Simulation summary

At the r2SCAN level, monoclinic FeNbO4 (P2/c) shows a computed direct band gap of 1.79 eV and a computed band-gap energy (incl. SOC) of 1.75 eV. Measurements on it find an optical gap of 2.04 eV (monoclinic, powder, diffuse reflectance).

According to HSE06, the (11-20) face of SnGe8C (R3m, #160) (thickness t = 7.9 Å) has a surface EA of 4.49 eV.

According to r2SCAN, MgPd15Bi4 (P4/mmm) has a density of states at the Fermi energy of 0.42 per eV per atom.

At the r2SCAN level, AgCdF6 (P-1, #2) shows an E above hull of 29 meV per atom, a cohesion energy of 2.67 eV per atom and a D_calc of 4.93 g/cc.

At the r2SCAN level, V7Mo3Cr2 (I4/mmm, #139) shows an unscreened intraband plasma energy of 5.09 eV, a minimum unscreened ħω_p over polarizations of 3.75 eV, a lowest plasmon excitation energy of 10.84 eV, a total solar absorptance of an opaque surface of 36 %, a T_vis of a 10 nm film of 15 % and a width of the hyperbolic frequency range of 0.00 eV.

At the r2SCAN+rVV10 with HSE06 band edges level, a P substitutional on N (P_N) in Zn(N3)2 (P2_1/c, #14) (position 4e, fractional coordinates 0.41, 0.57, 0.82, with the crystal's decomposition phases as atomic reservoirs) shows an E_form (EF at midgap) of 3.86 eV.

At the r2SCAN shifted to the HSE06 gap level, half-Heusler TiPdSn shows a long-wavelength refractive index of 4.45, an electronic contribution to the dielectric constant of 19.8, a n(589 nm) of 6.15, a direct optical absorption onset E_onset at 1 μm⁻¹ of 1.65 eV, a computed E_onset − Eg of 0.92 eV and a direct optical absorption onset E_onset at 10 μm⁻¹ of 1.66 eV.

At the HSE06 + spin-orbit coupling level, the CdTe0.625Se0.375–CdTe heterointerface, pseudomorphic on CdTe(001) shows a conduction band offset ΔEc (positive if lower in CdTe0.625Se0.375) of 0.315 eV, a valence band offset ΔEv (positive if lower in CdTe) of -0.109 eV, a computed Eg(CdSe0.375Te0.625) of 1.06 eV and a computed Eg(CdTe) of 1.27 eV.

At the DD-RSH-CAM level, a Sn-on-In antisite defect (Sn_In) in In4Sn3O12 (P1, #1) (Wyckoff site 1a, x = 0.53, y = 0.29, z = 0.18) (remark: further charges may be stable) shows a (+/0) defect level above the top of the valence band of 3.76 eV and a (+/0) defect level below the bottom of the conduction band of 0.00 eV.

According to r2SCAN+U, kotoite-type Mn3(BO3)2 (T = 600 K) has a phononic part of the thermal conductivity of 2.4 W/(m K), an isotope-pure lattice thermal conductivity (LTC) of 2.5 W/(m K), a lattice thermal conductivity at a grain size of 100 nm of 2.1 W/(m K), a lattice thermal diffusivity (D_lat) of 0.69 mm²/s, a CV/V of 3.44 MJ/(m³ K) and a heat-capacity-weighted anharmonic phonon linewidth as a percentage of frequency of 5.9.

At the r2SCAN+rVV10 level, Sr5CaSe6 (C2/m, #12) (T = 600 K) shows a lattice thermal conductivity along the a axis of 4.2 W/(m K), a κL along b of 4.0 W/(m K) and a κL,c of 4.2 W/(m K).

At the r2SCAN level, ScAgCuGa (F-43m, #216) shows a wavenumber of the lowest-lying optical phonon at the Brillouin zone centre (negative if imaginary) of 106.4 cm-1.

At the r2SCAN level, Ca2GaRuO6 (P2_1/c, #14) shows a dNN(Ru–O) of 1.95 angstrom, a dNN(Ga–O) of 1.97 angstrom and a dNN(Ca–O) of 2.32 angstrom.

According to r2SCAN, Ag2InGaO4 (P-3m1, #164) has an Ag root mean square displacement (1D RMSD) at 298 K of 0.104 angstrom, an In root mean square displacement (1D RMSD) at 298 K of 0.073 angstrom, a Ga root mean square displacement (1D RMSD) at 298 K of 0.075 angstrom and an O root mean square displacement (1D RMSD) at 298 K of 0.081 angstrom.

According to r2SCAN+rVV10, Ga2AtBr (C2/m, #12) has an astatine electric field gradient (Vzz) of -94.3 ×10²¹ V/m², an asymmetry parameter of the electric field gradient at At of 0.52, a bromine electric field gradient (Vzz) of -26.5 ×10²¹ V/m², an asymmetry parameter of the electric field gradient at Br of 0.08, a size of the Br NMR quadrupolar coupling CQ of 198 MHz and a highest nuclear quadrupole resonance frequency of bromine of 98.9 MHz.

At the r2SCAN level, HfTa(PO4)3 (R3c) (at 300 K) shows an ω at 50% κph accumulation (100 nm grains) of 70 cm-1 and an ω at 90% κph accumulation (100 nm grains) of 234 cm-1.

According to HSE06, BeAg2Br4 (I-42m, #121) has a conduction-band effective mass of 0.32 m₀.

According to r2SCAN, Ca3MgAu2 (Immm) has a dNN(Ca–Au) of 2.98 angstrom and a dNN(Mg–Au) of 3.09 angstrom.

According to r2SCAN, PtSbS (P213) has an antimony electric field gradient (Vzz) of 29.0 ×10²¹ V/m², an asymmetry parameter of the electric field gradient at Sb of 0.00, a size of the Sb NMR quadrupolar coupling CQ of 381 MHz, a highest nuclear quadrupole resonance frequency of antimony of 114 MHz, a sulfur electric field gradient (Vzz) of 2.13 ×10²¹ V/m² and an asymmetry parameter of the electric field gradient at S of 0.00.

According to PET-MAD-S 1.6 (machine-learned potential), Cs2LiWF6 (Fm-3m, #225) has a wavenumber of the lowest-lying optical phonon at the Brillouin zone centre (negative if imaginary) of -26.29 cm-1.

According to HSE06, Ba7In2Se6F8 (C2/m, #12) has a computed direct band gap of 2.17 eV and a computed band-gap energy (incl. SOC) of 2.13 eV.

At the r2SCAN level, MnCo2Al4 (R-3m) shows a formation energy of -0.41 eV per atom.

According to r2SCAN with HSE06 band edges, a Ge monovacancy (V_Ge) in CaGe4O9 (C2, #5) (Wyckoff position 4c at (0.22, 0.29, 0.32)) (remark: further charges may be stable) has a (-/2-) defect level above the top of the valence band of 2.95 eV, a (-/2-) defect level below the bottom of the conduction band of 2.21 eV, a (2-/3-) defect level above the top of the valence band of 3.17 eV, a (2-/3-) defect level below the bottom of the conduction band of 2.00 eV, a (3-/4-) defect level above the top of the valence band of 3.20 eV and a (3-/4-) defect level below the bottom of the conduction band of 1.97 eV.

According to r2SCAN+rVV10 shifted to the HSE06 gap, NaDySe2 (R-3m) (remark: 4f levels left out) has a direct optical absorption onset E_onset at 1 μm⁻¹ of 3.66 eV, a computed E_onset − Eg of 1.04 eV, a direct optical absorption onset E_onset at 10 μm⁻¹ of 3.72 eV, an absorption coefficient at 589 nm from direct transitions of 0.00 per μm and a photovoltaic efficiency limit of a 0.5 μm film from direct optical transitions of 0.5 %.

At the HSE06 level, a Fe substitutional on Ta (Fe_Ta) in a-Ta28.57O71.43 (at.%) (mean value for the sites sampled) (remark: this method failed its lab check; a learned potential made the glass; the carrier often lies away from the defect) shows a (3-/4-) defect level above the top of the valence band of 4.82 eV and a (3-/4-) defect level below the bottom of the conduction band of 0.06 eV.

According to r2SCAN, the (10-2) surface of alpha-CaAlF5 (C2/c) (ending in F over CaAlF3, from the bulk band edges) has a surface EA of 0.36 eV.

According to r2SCAN with HSE06 band edges, F on S's site in Na3AsS3 (P213) (in the growth that favours it most) has a defect formation energy at the valence band maximum (q = +1) of -0.05 eV, a defect formation energy at the valence band maximum (q = 0) of 1.34 eV and a defect formation energy at the valence band maximum (q = -1) of 3.64 eV.

According to r2SCAN+D3(BJ), W3S4TeSe (Imm2, #44) (remark: doubtful: it includes the strain energy of another functional's geometry) has a formation energy of -0.72 eV per atom.

At the r2SCAN + spin-orbit coupling level, holes in Na5CuO2S (P4/mmm) (remark: The holes are so heavy that they may hop rather than move in bands, which the calculation assumes) shows a Seebeck coefficient α for a doping density of 1e+18/cm³ at 900 K of 858 uV/K, a Seebeck coefficient α for a doping density of 1e+19/cm³ at 900 K of 660 uV/K, a Seebeck coefficient α for a doping density of 1e+20/cm³ at 900 K of 461 uV/K and a Seebeck coefficient α for a doping density of 1e+21/cm³ at 900 K of 263 uV/K.

According to PBEsol+DMFT, a Cl substitutional on Te (Cl_Te) (3-fold site) in Fe3Te4 (R-3, #148) (on 1 of 16 sublattice sites) has a largest long-lived d-shell local moment in the paramagnetic state of 2.095 μB and a largest instantaneous d-shell moment m_inst of 2.530 μB.

At the r2SCAN + spin-orbit coupling level, Ti3CoRh2 (P4/mmm, #123) shows an orbital moment per Co atom (M ∥ c) of 0.044 μB, an orbital moment per Rh atom (M ∥ c) of 0.001 μB, a μ_orb of Co (spins ∥ a) of 0.043 μB and a μ_orb of Rh (spins ∥ a) of 0.004 μB.

According to HSE06, In(SH)Se (Cmc2_1, #36) has a computed energy band gap of 2.18 eV.